formula; symmetry; case; method; remark; formation energy [eV atom⁻¹]
(V0.25Cr0.75)2O3; No. 167; random solid solution; r2SCAN+U; -; -2.40
Gd3TcO7; No. 63; -; DFT-r2SCAN; -; -3.10
MgAl2F8; No. 12; -; vdW-DF2; -; -3.81
YSb2; No. 62; -; r2SCAN+rVV10; -; -0.88
Ba2AuAl7; No. 115; -; DFT-r2SCAN; -; -0.36
VZn2; I4/mmm; -; DFT-r2SCAN; -; -0.12
Ge3S2Se3Te; No. 156; -; r2SCAN-L; doubtful: it includes the strain energy of another functional's geometry; -0.09
Pb2HgSnTe4; P2/m; -; DFT-r2SCAN; -; -0.31
HfWCS; No. 187; -; DFT-PBEsol; -; -0.74
Mg4SnTe5; No. 71; -; r2SCAN+rVV10; doubtful: it includes the strain energy of another functional's geometry; -0.82
SrAgAuZn2; No. 44; -; DFT-r2SCAN; -; -0.37
Sr2PN; No. 8; -; PET-OMAD-S (machine-learned potential); -; -0.67